First-principles data

orthorhombic BaPb₃S₄ (space group Cmmm) by DFT-r2SCAN → K_0 54 GPa
triclinic C₂₄H₁₆Cd₂N₁₈ (space group P1̄) by r2SCAN+rVV10 → K_0 13 GPa
tetragonal Mg₂PtGa₈ (space group P4/mmm) by DFT-r2SCAN → K_0 70 GPa
EuFe4P12 (space group Im-3) by DFT-r2SCAN → K_0 157 GPa
monoclinic Cs₂HAsO₄·2H₂O (space group P2₁/c) by DFT-r2SCAN → K_0 26 GPa
rhombohedral V₃W (space group R3̄m) by DFT-PBEsol → K_0 228 GPa
tetragonal MoCoNi₂ (space group I4̄m2) by DFT-r2SCAN → K_0 235 GPa
tetragonal ordered Mg₀.₅Zn₀.₅Ag₃ (space group P4/mmm) by DFT-r2SCAN → K_0 96 GPa
CoRh4Al5 (space group P4/m) by MACE-MPA-0 (machine-learned potential) → K_0 201 GPa
RhTaO4 (space group Cmmm) by DFT-r2SCAN → K_0 254 GPa
monoclinic Y₄Se₃S₂ (space group C2/m) by r2SCAN+rVV10 → K_0 62 GPa
tetragonal Pd₄AgAl (space group P4/mmm) by DFT-r2SCAN → K_0 160 GPa